When a P2/c InTaO4(010)/Cmcm Ca3VN3(100) junction is calculated with r²SCAN+rVV10, the W_sep is 1.56 J m-2, the minimum interfacial distance is 2.17 Å and the potential step due to the interface dipole is 2.56 eV.

We ran r²SCAN on Cu2SnSe2S (Cmc21) and found that its averaged Cu self-IFC is 62 N/m, its averaged Sn self-IFC is 166 N/m, its averaged Se self-IFC is 127 N/m and its averaged S self-IFC is 121 N/m.

When Ti2CSn (Ama2) is calculated with PBEsol, the formation energy is 0.30 eV atom⁻¹.

We ran r²SCAN on Ni4InSn6 intermetallic (I-42m) and found that its ρ × λ (worst axis) is 14.9 ×10⁻¹⁶ Ω m².